- BiPtTe (space group P213): r2SCAN+rVV10 shear modulus G 38 GPa, Young's modulus 102 GPa
- intermetallic Mg4PtAu3 (space group P4/mmm): r2SCAN meta-GGA shear modulus G 31.1 GPa, Young's modulus 84.6 GPa, Poisson coefficient 0.36, density 10.8 g cm⁻³, bulk modulus under hydrostatic loading 101 GPa, universal anisotropy index A^U 5.1
- apatite-type Ba5V3O12F: r2SCAN meta-GGA shear modulus G 28.0 GPa, Young's modulus 73.6 GPa, Poisson coefficient 0.31, density 4.69 g cm⁻³, bulk modulus under hydrostatic loading 65.6 GPa, universal anisotropy index A^U 0.06
- Sc2Rh3Ge5 (space group Cmc21): r2SCAN meta-GGA shear modulus G 49 GPa, Young's modulus 131 GPa
- Cu3Cr4S8 (space group R3m): r2SCAN meta-GGA shear modulus G 38.1 GPa, Young's modulus 99.7 GPa, Poisson coefficient 0.31, density 4.26 g cm⁻³, bulk modulus under hydrostatic loading 85.9 GPa, universal anisotropy index A^U 0.26
- silver scandium titanium selenide (Ag3Sc3TiSe8) (space group R-3m): r2SCAN meta-GGA shear modulus G 15.7 GPa, Young's modulus 43.3 GPa, Poisson coefficient 0.38, density 5.49 g cm⁻³, bulk modulus under hydrostatic loading 58.4 GPa, universal anisotropy index A^U 5.9
- Ba3CoRu2O9 (space group Cmcm): r2SCAN+U shear modulus G 54.5 GPa, Young's modulus 142 GPa, Poisson coefficient 0.30, density 6.63 g cm⁻³, bulk modulus under hydrostatic loading 119 GPa, universal anisotropy index A^U 0.27
- NdPd2Ge2 (space group I4/mmm): r2SCAN meta-GGA shear modulus G 45.2 GPa, Young's modulus 120 GPa, Poisson coefficient 0.33, density 8.84 g cm⁻³, bulk modulus under hydrostatic loading 119 GPa, universal anisotropy index A^U 0.37